Crystal & Symmetry & Functional & Hafnium 5d occupation number per atom & Band center ε_5d − E$_{F}$ of occupied Hf states [eV] & Nickel 3d occupation number per atom & Band center ε_3d − E$_{F}$ of occupied Ni states [eV] & Arsenic 4s occupation number per atom & Band center ε_4s − E$_{F}$ of occupied As states [eV] \\
\hline
As$_{2}$Hf$_{2}$Ni & #194 & r2SCAN meta-GGA & 3.2 & -3.56 & 8.9 & -2.72 & 1.5 & -12.81 \\